DFT results

formula  space group  theory  remark  birefringence (extraordinary less ordinary index)
Rb₂O₆IBr  R3m  PBEsol  -  -0.149
hafnium oxide (HfO₂)  P4₂/nmc  PBE  doubtful  -0.119